Simulation summary

crystal & space group & case & theory & multivalley density of states effective mass (300 K) [m_0] & effective density of states (300 K) [×10¹⁹ per cm³] & S (model, 1e18 cm⁻³, 300 K) [μV K⁻¹] & calculated maximum power factor S²σ at T = 300 K [μW/(cm K²)] & high-frequency relative permittivity & static dielectric constant \\
\hline
AgCd$_2$GaSe$_4$ & I$\bar{4}$2m & n-type conduction & PBEsol on HSE06 bands & 0.12 & 0.10 & -210 & 7.8 & 6.70 & 10.0 \\
CdZnTe$_2$ & P$\bar{4}$m2 & n-type conduction & PBEsol on HSE06 bands with spin–orbit coupling & 0.11 & 0.091 & -210 & 9.3 & 7.30 & 10.1 \\
chalcopyrite CdGeP$_2$ & I$\bar{4}$2d & n-type conduction & PBEsol on HSE06 bands & 0.11 & 0.096 & -180 & 17 & 10.2 & 12.6 \\